Ag2SnGeSe4 (space group I222, #23) / r²SCAN+rVV10 / total magnetic moment per formula unit 0.00 μB
Ag2ZnSiTe3S (space group Cm, #8) / hybrid DFT (HSE06) / total magnetic moment per formula unit 0.00 μB
Co8SnGe (space group C2/m, #12) / rVV10 (remark: another spin order may be lower) / total magnetic moment per formula unit 10.11 μB
Pt2Ni2Pd (space group Cm, #8) / rSCAN (remark: another spin order may be lower) / total magnetic moment per formula unit 2.84 μB
Ir3Cu5 (space group R-3m) / DFT (r2SCAN) / total magnetic moment per formula unit 0.00 μB
CrPd3Rh5 (space group Imm2, #44) / DFT (r2SCAN) (remark: doubtful; another spin order may be lower) / total magnetic moment per formula unit 1.01 μB
MnCoB2 (space group Amm2) / WC / total magnetic moment per formula unit 1.70 μB
FeMg2 (space group Cmcm, #63) / DFT (r2SCAN) (remark: another spin order may be lower) / total magnetic moment per formula unit 2.52 μB
In2MoO5 (space group C2/c, #15) / DFT (r2SCAN) / total magnetic moment per formula unit 0.00 μB
BaCa7Mn15BeP16 (space group Cm, #8) / DFT (r2SCAN) / total magnetic moment per formula unit 0.00 μB
CaAlOsO5 (space group C2/c) / DFT (r2SCAN) / total magnetic moment per formula unit 0.00 μB
Pd5Ni7 (space group Cmmm, #65) / DFT (r2SCAN) (remark: another spin order may be lower) / total magnetic moment per formula unit 7.31 μB